HISS predicts that Cu4AuLi5 (Cmmm) has a volume of the unit cell of 279.6 Å³ and a number of formula units Z of 2.
r2SCAN+rVV10 gives C16H10CuF6N2O2 (P-1) a volume of the conventional unit cell of 734.1 Å³ and a number of atoms in the cell of 74.
r2SCAN+rVV10 predicts that Ga2SiTe (I-42d) has a cell volume (Z = 4) of 407.8 Å³.
r2SCAN+rVV10 predicts that Cu2ThH2 (P6/mmm) has a cell volume of 60.62 Å³, a number of formula units Z of 1 and a volume per atom of 12.12 Å³.
r²SCAN predicts that MnYC2 (P6_3/mmc) has a unit cell volume (Z = 2) of 98.96 Å³ and a volume per atom of 12.37 Å³.
r2SCAN+rVV10 predicts that YbCsS2 (P6_3/mmc) has a conventional cell volume of 223.1 Å³, a number of formula units Z of 2 and a volume per atom of 27.89 Å³.
GGA-PBEsol predicts that CdCu5O6 (Cm) has a unit-cell volume (Z = 2) of 278.4 Å³.
GGA-PBE gives Bi2AlGa (P-4m2) a volume of the unit cell of 134.1 Å³ and a number of formula units Z of 1.
r²SCAN predicts that MoNi2Pt2 (C2/m) has a unit-cell volume (Z = 2) of 133.7 Å³ and a volume per atom of 13.37 Å³.
PET-OMAD-S (machine-learned potential) predicts that GaRu3 (P6_3/mmc) has a unit cell volume of 107.9 Å³ and a number of atoms in the cell of 8.
r²SCAN predicts that Al3W2Ge (P1) has a cell volume V of 270.2 Å³ and a number of atoms in the cell of 18.
vdW-DF-cx predicts that MoTaSe3Te (P3m1) has a unit cell volume (6 atoms) of 133.2 Å³ and a volume per atom of 22.21 Å³.
rVV10 predicts that AlTi2N MAX phase has a unit cell volume of 106.6 Å³ and a number of atoms in the cell of 8.
r²SCAN gives ordered Mg0.5Zn0.5S (Cm) a cell volume V (24 atoms) of 505.3 Å³ and a volume per atom of 21.05 Å³.
HSE predicts that TiZr2HfO8 (C222) has a volume of the conventional unit cell of 321.4 Å³ and a number of formula units Z of 2.
r²SCAN predicts that Au5In (C2/m) has a volume of the unit cell (12 atoms) of 217.2 Å³.
PW91 predicts that NiFe (P-6m2) has a cell volume V of 22.65 Å³, a number of formula units Z of 1 and a volume per atom of 11.33 Å³.
r²SCAN gives fcc Ir a cell volume V (4 atoms) of 56.85 Å³.
MACE-MPA-0 (machine-learned potential) gives TaHfSi2CGe3 (Cm) a conventional cell volume (Z = 2) of 289.6 Å³.
GGA-PBEsol gives zinc-blende ZnSe a unit cell volume of 178.8 Å³ and a number of formula units Z of 4.
GGA-PBEsol gives ordered Mg0.5Zn0.5ZrP2O8 (C2/m) a cell volume of 576.6 Å³, a number of atoms in the cell of 48 and a volume per atom of 12.01 Å³.
r2SCAN+rVV10 predicts that Li2Sn2S3 (R-3m) has a unit cell volume (hexagonal axes) of 436.8 Å³ and a number of formula units Z of 3.
PET-OMat-S+D3(BJ) (machine-learned potential) predicts that FeWCl7 (P1) has a unit cell volume of 445.8 Å³ and a number of formula units Z of 2.
GGA-PBEsol predicts that Ag6Au (R-3) has a unit-cell volume (hexagonal axes) of 350.2 Å³ and a number of atoms in the cell of 21.
HSE gives CdAgCa2 (P4/mmm) a volume of the unit cell of 110.4 Å³ and a number of atoms in the cell of 4.
GGA-PBEsol predicts that Rh8Cr (I4/mmm) has a cell volume (Z = 2) of 238.6 Å³.
r²SCAN gives TaNb5As3P3 (Cm) a volume of the conventional unit cell of 400.9 Å³ and a number of formula units Z of 2.
r²SCAN predicts that orthorhombic FeBiO3 (remark: not the ground state) has a unit cell volume of 241.8 Å³ and a number of atoms in the cell of 20.
r2SCAN+rVV10 gives Cr3Al7Te14 (R-3) a unit cell volume (hexagonal axes) of 4329 Å³ and a number of formula units Z of 6.
GGA-PBEsol gives HgMg3S2Se2 (R3m) a volume of the conventional unit cell (hexagonal axes) of 599.9 Å³, a number of formula units Z of 3 and a volume per atom of 25.00 Å³.
GGA-PBE gives Mo2W (Fmmm) a unit-cell volume of 191.2 Å³, a number of formula units Z of 4 and a volume per atom of 15.93 Å³.
SCAN predicts that LiI (P6_3/mmc) has a unit cell volume (Z = 2) of 107.7 Å³.